Calculated properties

Sr2Ti6O11N2 in Cm was studied in r2SCAN, where its mean Bader basin volume (Sr) equals 17.7 Å³, its mean Bader basin volume (Ti) equals 7.1 Å³, its mean Bader basin volume (O) equals 14.0 Å³ and its mean Bader basin volume (N) equals 14.2 Å³.
As₂Pd₁₃ in No. 2 was studied in r2SCAN, where its mean Bader basin volume (Pd) equals 15.4 Å³ and its mean Bader basin volume (As) equals 13.4 Å³.
Within r2SCAN, Ba₄O₉Sb₂ in No. 176 is found to have a mean Bader basin volume (Ba) of 25.4 Å³, a mean Bader basin volume (Sb) of 9.4 Å³ and a mean Bader basin volume (O) of 16.1 Å³.
Within r2SCAN, CoIn₃Ti₄ in No. 123 is found to have a mean Bader basin volume (Ti) of 12.9 Å³, a mean Bader basin volume (Co) of 17.7 Å³ and a mean Bader basin volume (In) of 23.9 Å³.
Within r2SCAN, Cs4La3YO8 in R-3m is found to have a mean Bader basin volume (Cs) of 30.9 Å³, a mean Bader basin volume (La) of 19.3 Å³, a mean Bader basin volume (Y) of 13.5 Å³ and a mean Bader basin volume (O) of 16.6 Å³.
tungsten(VI) dichloride dioxide in No. 26 was studied in r²SCAN+rVV10, where its mean Bader basin volume (W) equals 9.7 Å³, its mean Bader basin volume (O) equals 14.3 Å³ and its mean Bader basin volume (Cl) equals 32.3 Å³.
CoGa₅U in No. 123 was studied in r2SCAN, where its mean Bader basin volume (U) equals 20.3 Å³, its mean Bader basin volume (Co) equals 13.9 Å³ and its mean Bader basin volume (Ga) equals 17.2 Å³.
Within r2SCAN, AgCaPtSr in No. 38 is found to have a mean Bader basin volume (Sr) of 20.3 Å³, a mean Bader basin volume (Ca) of 15.5 Å³, a mean Bader basin volume (Pt) of 37.5 Å³ and a mean Bader basin volume (Ag) of 32.6 Å³.